First-principles data

Q: What does HSE06+BSE give for RbTaF6 (R-3m)?
A: The ground-state direct-exciton binding energy is 4.271 eV, the energy of the first bright exciton is 4.742 eV, the spectral reflectance at 589 nm is 4.034 % and the n at 589 nm is 1.503.

Q: What does HSE06+BSE give for CsScCdCl<sub>6</sub> (No. 149)?
A: The ground-state direct-exciton binding energy is 1.540 eV, the energy of the first bright exciton is 3.951 eV and the refractive index at 589 nm including excitonic effects is 1.835.

Task: estimate the G0W0+BSE result for HCdOF (No. 31).
Answer: ground-state direct-exciton binding energy 0.644 eV, energy of the first bright exciton 3.724 eV and refractive index at 589 nm including excitonic effects 1.712

Q: What does HSE06+BSE give for BSeF (No. 38)?
A: The ground-state direct-exciton binding energy is 1.396 eV and the energy of the first bright exciton is 2.104 eV.

Q: What does HSE06+BSE give for Mg<sub>2</sub>YAsO<sub>6</sub> (No. 146)?
A: The ground-state direct-exciton binding energy is 1.560 eV, the energy of the first bright exciton is 5.095 eV and the refractive index at 589 nm including excitonic effects is 1.916.

Task: estimate the HSE06+BSE result for Y<sub>2</sub>VBiO<sub>8</sub> (No. 119).
Answer: ground-state direct-exciton binding energy 1.099 eV and energy of the first bright exciton 2.493 eV

Task: estimate the G0W0+BSE result for SeOF2 (Pca21) (at 4 GPa).
Answer: ground-state direct-exciton binding energy 0.987 eV and refractive index at 589 nm including excitonic effects 1.839

Q: What does G0W0+BSE give for Na<sub>2</sub>YGaS<sub>4</sub> (No. 82)?
A: The ground-state direct-exciton binding energy is 0.714 eV, the energy of the first bright exciton is 3.980 eV and the refractive index at 589 nm including excitonic effects is 2.126.

Q: What does HSE06+BSE give for ordered Hf<sub>0.5</sub>Zr<sub>0.5</sub>O<sub>2</sub> (No. 115) (+3% [001]/[110] shear strain)?
A: The ground-state direct-exciton binding energy is 0.441 eV, the energy of the first bright exciton is 5.641 eV and the refractive index at 589 nm including excitonic effects is 2.305.

Task: estimate the HSE06+BSE result for CsNa<sub>2</sub>BiBr<sub>6</sub> (No. 146) (biaxially strained by +1.2% in the (0001) plane).
Answer: ground-state direct-exciton binding energy 1.271 eV, energy of the first bright exciton 3.340 eV and refractive index at 589 nm including excitonic effects 2.137

Task: estimate the HSE06+BSE result for ordered Hf<sub>0.25</sub>Zr<sub>0.75</sub>O<sub>2</sub> (No. 121).
Answer: ground-state direct-exciton binding energy 0.344 eV, energy of the first bright exciton 5.563 eV and refractive index at 589 nm including excitonic effects 2.266

Task: estimate the HSE06+BSE result for CsLiGeF6 (P312) (+1.5% biaxial strain in the (0001) plane).
Answer: ground-state direct-exciton binding energy 3.038 eV, energy of the first bright exciton 6.424 eV and refractive index at 589 nm including excitonic effects 1.467

Task: estimate the HSE06+BSE result for magnesium hexafluorostannate (No. 225).
Answer: ground-state direct-exciton binding energy 2.610 eV, energy of the first bright exciton 5.606 eV and refractive index at 589 nm including excitonic effects 1.427

Task: estimate the HSE06+BSE result for BaMg<sub>2</sub>As<sub>2</sub>O<sub>8</sub> (No. 148).
Answer: ground-state direct-exciton binding energy 0.888 eV and refractive index at 589 nm including excitonic effects 1.821

Task: estimate the HSE06+BSE result for carbon disulfide (No. 64) (biaxially strained by +1.5% in the (010) plane).
Answer: ground-state direct-exciton binding energy 2.925 eV and energy of the first bright exciton 3.444 eV

Task: estimate the HSE06+BSE result for Na<sub>2</sub>PdH<sub>6</sub> (No. 225) (+3% strain along [001], no Poisson relaxation).
Answer: ground-state direct-exciton binding energy 0.808 eV, energy of the first bright exciton 4.178 eV and refractive index at 589 nm including excitonic effects 2.174

Q: What does HSE06+BSE give for MgLiVO4 (Cmcm) (at 5 GPa)?
A: The ground-state direct-exciton binding energy is 1.893 eV, the energy of the first bright exciton is 3.469 eV and the refractive index at 589 nm including excitonic effects is 2.034.

Task: estimate the HSE06+BSE result for MgHfSiO<sub>5</sub> (No. 9) (P = 12 GPa).
Answer: ground-state direct-exciton binding energy 0.811 eV and refractive index at 589 nm including excitonic effects 1.906

When SiO2 (amorphous, fused silica) is measured, the refractive index is 1.55 (at 200 nm). When SiO2 (α-quartz, P3121) is measured, the exciton binding energy is 0.6 eV (single crystal, approximate, absorption edge minus first exciton peak).
Q: What does HSE06+BSE give for silica (No. 12)?
A: The ground-state direct-exciton binding energy is 0.625 eV and the refractive index at 589 nm including excitonic effects is 1.753.

Q: What does HSE06+BSE give for SrLa<sub>2</sub>HfO<sub>6</sub> (No. 146) (remark: doubtful)?
A: The ground-state direct-exciton binding energy is 0.828 eV, the energy of the first bright exciton is 5.314 eV and the refractive index at 589 nm including excitonic effects is 2.102.

Q: What does HSE06+BSE give for Lu<sub>2</sub>CrO<sub>6</sub> (No. 121) (+1.5% [110]/[001] shear strain) (remark: doubtful)?
A: The ground-state direct-exciton binding energy is 1.674 eV and the energy of the first bright exciton is 2.609 eV.

Task: estimate the HSE06+BSE result for CaH<sub>4</sub>O<sub>2</sub>Br<sub>2</sub> (No. 12).
Answer: ground-state direct-exciton binding energy 1.078 eV, energy of the first bright exciton 5.029 eV and refractive index at 589 nm including excitonic effects 1.715

Q: What does HSE06+BSE give for AgSnGaF<sub>6</sub> (No. 149) (biaxially strained by -2% in the (11-20) plane)?
A: The ground-state direct-exciton binding energy is 1.638 eV.

Task: estimate the HSE06+BSE result for mercuric hexafluorosilicate (No. 148) (using the HgGeF<sub>6</sub> cell parameters).
Answer: ground-state direct-exciton binding energy 1.870 eV, energy of the first bright exciton 4.506 eV and refractive index at 589 nm including excitonic effects 1.582

Task: estimate the HSE06+BSE result for CaTiN<sub>2</sub>O<sub>8</sub> (No. 147).
Answer: ground-state direct-exciton binding energy 0.949 eV, energy of the first bright exciton 2.839 eV and refractive index at 589 nm including excitonic effects 2.233

Q: What does HSE06+BSE give for NaCaSbCl<sub>6</sub> (No. 149)?
A: The ground-state direct-exciton binding energy is 0.826 eV, the energy of the first bright exciton is 3.416 eV and the refractive index at 589 nm including excitonic effects is 2.136.

Q: What does HSE06+BSE give for Ca<sub>3</sub>Al<sub>2</sub>GaSi<sub>2</sub>TaO<sub>14</sub> (No. 5)?
A: The ground-state direct-exciton binding energy is 1.453 eV, the energy of the first bright exciton is 4.867 eV and the refractive index at 589 nm including excitonic effects is 1.863.

Q: What does G0W0+BSE give for CaY<sub>2</sub>TiO<sub>6</sub> (No. 146)?
A: The ground-state direct-exciton binding energy is 1.193 eV, the energy of the first bright exciton is 5.294 eV and the refractive index at 589 nm including excitonic effects is 2.045.

Task: estimate the HSE06+BSE result for LuScAs<sub>2</sub>O<sub>8</sub> (No. 82) (remark: doubtful).
Answer: ground-state direct-exciton binding energy 0.719 eV, energy of the first bright exciton 5.351 eV and refractive index at 589 nm including excitonic effects 2.058

Q: What does HSE06+BSE give for Sr2TeI2 (P-3m1) (-1% biaxial strain in the (0001) plane)?
A: The ground-state direct-exciton binding energy is 0.637 eV, the energy of the first bright exciton is 3.409 eV and the refractive index at 589 nm including excitonic effects is 2.392.

Q: What does HSE06+BSE give for ScTaO4 (C2/c) (on the lattice of LuTaO4)?
A: The ground-state direct-exciton binding energy is 0.574 eV, the energy of the first bright exciton is 4.964 eV and the refractive index at 589 nm including excitonic effects is 2.304.

Task: estimate the G0W0+BSE result for AgHgBiF<sub>6</sub> (No. 143).
Answer: ground-state direct-exciton binding energy 0.991 eV, energy of the first bright exciton 4.392 eV and refractive index at 589 nm including excitonic effects 1.813